Simulation summary

V3Cu2 in I4/mmm, no. 139 was studied in r2SCAN meta-GGA, where its net magnetization equals 0.00 μ_B/atom.
Ba2IrNiO6 in Fm-3m (+3% biaxial strain in the (001) plane, other dimensions held) was studied in DFT (PBEsol), where its softest optical mode frequency at q = 0 (negative if unstable) equals 91.04 cm^-1.
Within r²SCAN with HSE06 band edges, C_N in Ge3N4 (germanium nitride) in P31c, no. 159 (site 2a at 0 0 0.3, in equilibrium with the phases into which the crystal would decompose) is found to have a defect formation energy with EF halfway between the VBM and CBM of 2.17 eV.
Within r²SCAN+rVV10, GeSe3S in P1, no. 1 is found to have a formation energy from the elements of -0.15 eV per atom.
melt-quenched amorphous tin indium gallium oxide (Sn0.38In0.36Ga0.26O1.69) was studied in r²SCAN+rVV10 (remark: a learned potential made the glass; this method failed its lab check; its conductivities tend to be low), where its harmonic (Allen-Feldman) thermal conductivity at 600 K equals 0.904 W/m-K.
Within r²SCAN+U, Ag3NiPd3O8 in C2/m, no. 12 is found to have a spontaneous magnetization of 0.12 T and a spin polarization at the Fermi level of -4 %.
Within r2SCAN meta-GGA, Bi3Al5S12 in Ia-3d, no. 230 is found to have an energy above the ground-state hull of 24 meV atom⁻¹, an atomisation energy per atom of 3.93 eV per atom, a crystal density of 4.47 g/cc and a DFT+SOC formation energy of -0.857 eV per atom.
Within r2SCAN meta-GGA, YZnPO (10-14) in R-3m, no. 166 (terminated by ZnO over P, from the bulk band edges) is found to have an E_vac − E_CBM of 2.69 eV.
TiMnRuIr in F-43m, no. 216 was studied in r2SCAN meta-GGA, where its net magnetization equals 0.00 μ_B/atom.
Ta4Mo3Mn in P4/mmm, no. 123 was studied in r2SCAN meta-GGA, where its Ta 5d PDOS per atom integrated over occupied states equals 3.9, its DOS-weighted average of E − EF over occupied Ta 5d states equals -2.24 eV, its Mo 4d PDOS per atom integrated over occupied states equals 5.3, its DOS-weighted average of E − EF over occupied Mo 4d states equals -2.09 eV, its Mn 3d PDOS per atom integrated over occupied states equals 5.9 and its DOS-weighted average of E − EF over occupied Mn 3d states equals -1.62 eV.
PtAu2Cu4 in I4/mmm, no. 139 was studied in r2SCAN meta-GGA, where its resistivity ρ at 300 K equals 6.0 μΩ cm.
Within r2SCAN meta-GGA, K2SnSe3 in P-1, no. 2 (-1.5% biaxial strain in the (001) plane, other dimensions held) is found to have a softest optical mode frequency at q = 0 (negative if unstable) of 36.45 cm^-1, an average electronic part of the relative permittivity of 4.267 and a long-wavelength refractive index n∞ averaged over polarisation directions of 2.066.